Calculations on Pd6Cu5Ge [Cmmm] with r2SCAN yield an occupation n_4p per Ge atom of 2.7 and an occupied Ge 4p band center relative to the Fermi level of -4.74 eV.
With PBEsol, we obtain for BeZnGe2As4 [I-4] (+1% strain along [110], no Poisson relaxation) a minimum optical phonon frequency ω_min at the Γ point (imaginary modes negative) of 81.66 cm-1.
With r2SCAN, we obtain for ordered Hf0.5Ti0.5Ta7 [Cmmm] a reflectance at 450 nm of 40 %, a reflectance at 550 nm of 36 %, a reflectance at 633 nm of 61 % and a reflectance at 650 nm of 66 %.
With r2SCAN+rVV10, we obtain for Rb3GdBr6 [C2] a gadolinium electric field gradient (Vzz) of -1.52 ×10²¹ V/m², a ηQ(Gd) of 0.25, an absolute value of the nuclear quadrupole coupling constant of gadolinium of 46.8 MHz and a maximum gadolinium nuclear quadrupole resonance (NQR) frequency of 23.7 MHz.
Calculations on Ca2Ga5Ge [Cmcm] with r2SCAN yield a Ca 3d contribution to N(EF) in states per eV per Ca atom of 0.24, a Ga 4s contribution to N(EF) in states per eV per Ga atom of 0.053, a Ga 4p contribution to N(EF) in states per eV per Ga atom of 0.21, a Ge 4s contribution to N(EF) in states per eV per Ge atom of 0.045 and a Ge 4p contribution to N(EF) in states per eV per Ge atom of 0.21.
Calculations on Sr2BiSbO2S3 [P1] with r2SCAN yield a unit-cell edge length a of 3.942 Å, a cell length b of 6.827 Å, a length of lattice vector c of 8.170 Å, a calculated density of 5.212 g/cm³ and a mean NN distance of 2.365 Å.
Calculations on Rb2LaUSe4 [P2/m] with r2SCAN+rVV10 yield a convex hull distance ΔE_hull of 1 meV/atom, a cohesive energy Ec of 4.69 eV/atom, a calculated density of 5.45 g/cm³ and a formation enthalpy with spin-orbit coupling of -1.835 eV/atom.
With HISS, we obtain for a neutral Ta vacancy in Ta2V3Ni [R-3m] (24-atom cell) a near-Fermi-level density of states (DOS, window half-width ≈ 0.4 eV) of 0.697 states/eV per atom.
With r2SCAN, we obtain for InOF (indium oxyfluoride) [P4_12_12] a K0 of 132 GPa.
With HSE06+SOC, we obtain for electrons in SrYScTe4 [P2/m] a Seebeck coefficient at 300 K and a carrier concentration of 1e+18 cm⁻³ of -438 μV K⁻¹, a Seebeck coefficient at 300 K and a carrier concentration of 1e+19 cm⁻³ of -247 μV K⁻¹, a Seebeck coefficient at 300 K and a carrier concentration of 1e+20 cm⁻³ of -104 μV K⁻¹ and a Seebeck coefficient at 300 K and a carrier concentration of 1e+21 cm⁻³ of -37 μV K⁻¹.
With r2SCAN, we obtain for diaspore (AlO(OH)) [Pnma] (at 300 K) a cubic-to-harmonic force ratio in percent at classical thermal displacements of 13, a percent of heat-carrying phonon scattering due to four-phonon processes of 4 and a 100 × κC/(κP + κC) of 1.
With HSE06, we obtain for GaB3P3Sb [Cm] a minimum optical phonon frequency ω_min at the Γ point (imaginary modes negative) of 99.60 cm-1.
With r2SCAN+rVV10 with HSE06 band edges, we obtain for Se vacancy in RbAgSe4 [P212121] (site 4a at 0.13 0.68 0.62) (remark: further charges may be stable) a transition level ε(0/1-) measured from the VBM of 1.48 eV, a transition level ε(0/1-) measured down from the CBM of 0.47 eV, a transition level ε(1-/2-) measured from the VBM of 1.67 eV and a transition level ε(1-/2-) measured down from the CBM of 0.28 eV.
With DD-RSH-CAM, we obtain for O(i) in Hf2ON2 [I4/mmm] (remark: further charges may be stable) a transition level ε(0/2-) measured from the VBM of 2.56 eV and a transition level ε(0/2-) measured down from the CBM of 1.30 eV.
Calculations on Fm-3m PbSe(100) on P-3m1 PtS2(0001) with r2SCAN+rVV10 with HSE06 band edges yield a valence band offset ΔEv (positive if lower in PtS2) of 0.87 eV.
Calculations on Mn3HgTe4 [Pm] with HSE03 (remark: not the ground state) yield a highest spin moment of any atom of 4.541 Bohr magnetons.
Calculations on ordered W0.5Mo0.5O3 [R3m] (-1% (0001) biaxial strain) with r2SCAN yield an atomic volume of 14.0 Å³/atom.
Calculations on SrAuAl [P4/nmm] with r2SCAN yield a ħω_p of 4.96 eV, a r.m.s. Fermi speed of 6.69 ×10⁵ m/s, a figure of merit ρ0λ of 14.1 ×10⁻¹⁶ Ω m², a ħω_p,min of 1.99 eV, a largest principal value of ωp of 5.91 eV and a ρλ along the most favorable axis of 10.1 ×10⁻¹⁶ Ω m².
Calculations on CuHgCr4S8 [F-43m] with r2SCAN yield a saturation magnetisation μ_0M_s of 0.50 T and a spin polarization ratio at the Fermi level of 92 %.
With r2SCAN+rVV10, we obtain for CdIn2GeAs4 [I-42m] an average on-site IFC (Cd) of 88 N/m, an average on-site IFC (In) of 133 N/m, an average on-site IFC (Ge) of 179 N/m and an average on-site IFC (As) of 155 N/m.
Calculations on free carriers (electrons) in LaOSe [Cmce] with HSE06+SOC yield a peak thermoelectric power factor per relaxation time at 300 K of 90 ×10¹⁰ W/(m K² s), a peak thermoelectric power factor per relaxation time at 600 K of 140 ×10¹⁰ W/(m K² s) and a peak thermoelectric power factor per relaxation time at 900 K of 170 ×10¹⁰ W/(m K² s).
Calculations on Pt9AgIn2 [P4/mmm] with r2SCAN yield a DOS at the Fermi level (SOC included) of 0.92 per eV per atom.
Calculations on a Ga(Si)-O(C) pair in 4H-silicon carbide [P6_3mc] with r2SCAN yield a transition level ε(1+/0) measured from the VBM of 2.32 eV and a transition level ε(0/1-) measured from the VBM of 2.51 eV.
With MS-PBEl, we obtain for D03 trimanganese silicide (+0.5% (001) biaxial strain) a near-Fermi-level density of states (DOS, window half-width ≈ 0.2 eV) of 0.465 states/eV per atom, a mean carrier speed at the Fermi energy of 2.766 10⁵ m/s, a spin polarisation of the electronic states near the Fermi level of -87.86 % and a highest spin moment of any atom of 1.402 Bohr magnetons. In experiments on unstrained Mn3Si (Heusler type, Fm-3m), the ordered moment is 0.2 μB (for Mn, Mn II site, approximate).
Calculations on NaGaGe2O6 pyroxene (T/K = 300) with r2SCAN yield a cutoff frequency for 50% of the phonon heat transport in 100 nm grains of 78 cm-1 and a cutoff frequency for 90% of the phonon heat transport in 100 nm grains of 247 cm-1.
With vdW-DF2, we obtain for IrAsTe [Pmn2_1] an E_f of -0.28 eV/atom.
With r2SCAN, we obtain for Mn3AlB4 [Pmmm] (remark: without LO-TO splitting) a highest Γ-point phonon frequency of 882 cm-1.
With r2SCAN with the coupling to phonons, we obtain for LaB [Cmcm] (spin-orbit: if heavy) a Sommerfeld constant from r2SCAN with any spin-orbit coupling correction included of 5.77 mJ/(mol K²).
Calculations on Mn3Co4Ge [I4/mmm] with r2SCAN yield a shear modulus G of 116 GPa and a Young's modulus (Y) of 293 GPa.
Calculations on Ba5(BO3)3Cl [C2221] with r2SCAN yield a K0 of 68 GPa.
Calculations on MnGa2AlS6 [C2/c] with r2SCAN yield an elastic stiffness constant C44 of 48.5 GPa, an elastic stiffness constant C55 of 42.4 GPa, an elastic stiffness constant C66 of 29.9 GPa, an elastic stiffness constant C15 of 0.8 GPa, an elastic stiffness constant C25 of 12.4 GPa and an elastic stiffness constant C35 of -16.1 GPa.
Calculations on the I4/mcm Mo5Si3(110)/C2/c LaNbO4(110) interface with r2SCAN+rVV10 yield a minimum interfacial distance of 2.07 Å and an interface dipole (ID) of 2.64 eV.